compound  space group  system  theory  result  measured
orthorhombic ZnSbO₂Cl  Cmcm, orthorhombic  (010) slab  r2SCAN+D4  surface ionisation energy 8.16 eV  -
HZO  I4̄m2, tetragonal  (100) slab, 8.0 Å thin film  DFT (PBE)  surface ionisation energy 6.88 eV  -
zinc blende silicon carbide  -  (110) slab, 4.7 Å thick hydrogen-passivated film  RPBE+D3  surface ionisation energy 5.17 eV  -
GeO  P4/nmm  sheet, 5 layers  r2SCAN+rVV10  surface ionisation energy 5.04 eV  -
ZnIn2Ga2O7  P63mc  (10-10) surface  DFT (r2SCAN)  surface ionisation energy 5.75 eV  -
monoclinic CdSe₂O₅  C2/c, monoclinic  (001) slab, 5.2 Å thin film  DFT (PBEsol)  surface ionisation energy 6.66 eV  -
GeSi2  Imm2  (010) surface, 5.9 Å film, hydrogen-capped  PBE+rVV10L  surface ionisation energy 4.88 eV  -
rhombohedral Cd₅STe₄  R3m, rhombohedral  (112̄0) slab, 4.5 Å thin film  DFT (PBE)  surface ionisation energy 5.06 eV  -
WS2  -  sheet  vdW-DF-cx  ionisation energy 5.79 eV  -
rhombohedral SiGe  R3̄m, rhombohedral  (101̄0) slab, 5.7 Å thick hydrogen-passivated film  DFT (r2SCAN)  surface ionisation energy 5.12 eV  -
2H-AuAlO₂  -  (101̄0) slab, 10.2 Å thin film  HSE06@PBE  surface ionisation energy 5.39 eV  -
corundum-type indium oxide  -  (0001) slab, 9.7 Å thin film  revPBE+D3(BJ)  surface ionisation energy 6.33 eV  In2O3 (Ia-3): surface ionisation energy 8.15 eV